Simulation summary

[DFT-r2SCAN] CaPdAu2 (space group P4/mmm): mean Bader basin volume (Ca) = 11.5 Å³, mean Bader basin volume (Pd) = 18.9 Å³, mean Bader basin volume (Au) = 21.7 Å³
[DFT-r2SCAN] Zr4GeAs (space group P4/mcc): mean Bader basin volume (Zr) = 18.8 Å³, mean Bader basin volume (Ge) = 22.2 Å³, mean Bader basin volume (As) = 22.0 Å³
[r2SCAN+rVV10] Ca3BrCl5 (space group Cmmm): mean Bader basin volume (Ca) = 13.3 Å³, mean Bader basin volume (Br) = 41.1 Å³, mean Bader basin volume (Cl) = 35.6 Å³
[r2SCAN+rVV10] Ce2H2I3Cl (space group P3m1): mean Bader basin volume (Ce) = 19.9 Å³, mean Bader basin volume (H) = 8.6 Å³, mean Bader basin volume (I) = 43.0 Å³, mean Bader basin volume (Cl) = 31.2 Å³
[DFT-r2SCAN] BaSrIn2 (space group P4/mmm): mean Bader basin volume (Ba) = 31.8 Å³, mean Bader basin volume (Sr) = 21.6 Å³, mean Bader basin volume (In) = 45.4 Å³
[DFT-r2SCAN] Tl2UO2(PO4)2 (space group P-1): mean Bader basin volume (Tl) = 22.6 Å³, mean Bader basin volume (U) = 14.8 Å³, mean Bader basin volume (P) = 2.8 Å³, mean Bader basin volume (O) = 15.2 Å³
[r2SCAN+rVV10] C3H10Cl2N2O4 (space group P-1): mean Bader basin volume (C) = 8.7 Å³, mean Bader basin volume (H) = 5.0 Å³, mean Bader basin volume (O) = 16.3 Å³, mean Bader basin volume (N) = 10.8 Å³, mean Bader basin volume (Cl) = 16.4 Å³
[r2SCAN+rVV10] monoclinic VTe2 (space group C2/m): mean Bader basin volume (V) = 11.5 Å³, mean Bader basin volume (Te) = 33.2 Å³
[DFT-r2SCAN] VNi2Al3 (space group P4/mmm): mean Bader basin volume (V) = 14.2 Å³, mean Bader basin volume (Ni) = 18.2 Å³, mean Bader basin volume (Al) = 8.6 Å³
[DFT-r2SCAN] Y2Ir5GeB2 (space group P4/mbm): mean Bader basin volume (Y) = 12.2 Å³, mean Bader basin volume (Ir) = 18.2 Å³, mean Bader basin volume (Ge) = 13.7 Å³, mean Bader basin volume (B) = 7.3 Å³
[DFT-r2SCAN] La2FeSi3 (space group Fmmm): mean Bader basin volume (La) = 22.4 Å³, mean Bader basin volume (Fe) = 18.1 Å³, mean Bader basin volume (Si) = 22.6 Å³
[DFT-r2SCAN] LaNiZn2 (space group R3m): mean Bader basin volume (La) = 24.7 Å³, mean Bader basin volume (Ni) = 17.6 Å³, mean Bader basin volume (Zn) = 18.0 Å³
[r2SCAN+rVV10] Sr4Pt (space group Cmce): mean Bader basin volume (Sr) = 41.2 Å³, mean Bader basin volume (Pt) = 60.7 Å³
[DFT-r2SCAN] Mg3CoPt12 (space group P4/mmm): mean Bader basin volume (Mg) = 4.9 Å³, mean Bader basin volume (Co) = 9.8 Å³, mean Bader basin volume (Pt) = 17.9 Å³
[DFT-r2SCAN] BiCuSCl2 (space group Cmcm): mean Bader basin volume (Bi) = 21.6 Å³, mean Bader basin volume (Cu) = 13.8 Å³, mean Bader basin volume (S) = 24.4 Å³, mean Bader basin volume (Cl) = 25.0 Å³
[DFT-r2SCAN] Fe5Si3 (space group P63/mcm): mean Bader basin volume (Fe) = 11.0 Å³, mean Bader basin volume (Si) = 12.0 Å³
[DFT-r2SCAN] NbV2Ga (space group P4/mmm): mean Bader basin volume (Nb) = 17.5 Å³, mean Bader basin volume (V) = 12.6 Å³, mean Bader basin volume (Ga) = 17.9 Å³
[DFT-r2SCAN] NaBi3O4Br2 (space group Amm2): mean Bader basin volume (Na) = 9.2 Å³, mean Bader basin volume (Bi) = 20.2 Å³, mean Bader basin volume (O) = 14.0 Å³, mean Bader basin volume (Br) = 35.3 Å³
[DFT-r2SCAN] CaAg(SO4)2 (space group P-1): mean Bader basin volume (Ag) = 18.4 Å³, mean Bader basin volume (Ca) = 12.1 Å³, mean Bader basin volume (S) = 3.4 Å³, mean Bader basin volume (O) = 14.9 Å³
[DFT-r2SCAN] Eu2Ge (space group Pnma): mean Bader basin volume (Eu) = 24.2 Å³, mean Bader basin volume (Ge) = 41.0 Å³
[DFT-r2SCAN] SrY2Zn3 (space group P4/mmm): mean Bader basin volume (Sr) = 21.3 Å³, mean Bader basin volume (Y) = 17.9 Å³, mean Bader basin volume (Zn) = 30.1 Å³
[r2SCAN+rVV10] LaAgSe2 (space group P21/c): mean Bader basin volume (Ag) = 19.7 Å³, mean Bader basin volume (La) = 21.7 Å³, mean Bader basin volume (Se) = 29.1 Å³
[DFT-r2SCAN] TiSn2V2S6 (space group C2/m): mean Bader basin volume (Ti) = 8.8 Å³, mean Bader basin volume (Sn) = 26.9 Å³, mean Bader basin volume (V) = 9.7 Å³, mean Bader basin volume (S) = 24.6 Å³
[DFT-r2SCAN] RuAgP (space group P4/nmm): mean Bader basin volume (Ru) = 14.7 Å³, mean Bader basin volume (Ag) = 17.7 Å³, mean Bader basin volume (P) = 14.6 Å³